Formula & Symmetry & Theory & Result \\
\hline
ZrNbW2N2 & Amm2 & HSE06 hybrid DFT & conventional cell volume 159.9 Å³; number of formula units Z 2 \\
PdAl2 & Fm-3m, cubic & optB88-vdW & conventional cell volume 212.1 Å³; number of formula units Z 4; volume per atom 17.67 Å³ \\
Tm2NiAs2 & P6_3/mmc, hexagonal & r2SCAN meta-GGA & conventional cell volume (10 atoms) 196.6 Å³; volume per atom 19.66 Å³ \\
RaBr2 & Fm-3m, cubic & r2SCAN meta-GGA & conventional cell volume (Z = 4) 494.6 Å³ \\